Calculated properties

We ran HSE06 on FeCdO₄ (space group No. 13) and found that its calculated energy band gap is 1.29 eV.

We ran HSE06 on a learned potential's paths on Mg interstitial migration in Ga₂IrMg (space group No. 14) (path: the easiest) and found that its activation energy for migration is 0.52 eV.

We ran r2SCAN on CrInMnS₄ (space group No. 74) and found that its band center ε_3d − E_VBM of occupied Cr states is -2.09 eV, its number of 3p electrons per sulfur atom in filled states is 4.8 and its band center ε_3p − E_VBM of occupied S states is -2.71 eV.

We ran r2SCAN on ordered HgGe₀.₅Si₀.₅As₂ (space group No. 82) (+1% uniaxial strain along [001]) and found that its lowest optical phonon frequency at Γ (imaginary shown as negative) is 26.53 cm-1.

When MgZrRhGa (space group F-43m) is calculated with r2SCAN, the shear modulus μ is 50 GPa and the E is 134 GPa.

We ran r2SCAN on La10Ga3Bi3 (space group P-62m) and found that its number of 4p electrons per gallium atom in filled states is 2.2, its gallium 4p band centre (filled states only, Fermi level at zero) is -0.90 eV, its number of 6s electrons per bismuth atom in filled states is 1.6, its bismuth 6s band centre (filled states only, Fermi level at zero) is -10.91 eV, its number of 6p electrons per bismuth atom in filled states is 3.6 and its bismuth 6p band centre (filled states only, Fermi level at zero) is -2.54 eV.

We ran r2SCAN on the In 3d core level of In7AlAs8 (space group F-43m) (reference: indium, in space group 139) and found that its core-level-to-VBM binding energy difference is 443.90 eV, its binding energy shift ΔEB is 0.00 eV, its initial-state contribution to the core-level shift is -0.54 eV and its final-state contribution to the CLS is 0.54 eV.

When Y3(SeO3)4F (space group P63) (at 300 K) is calculated with r2SCAN, the phonon frequency below which 50% of the heat is carried for a grain size of 100 nm is 41 cm-1 and the phonon frequency below which 90% of the heat is carried for a grain size of 100 nm is 178 cm-1.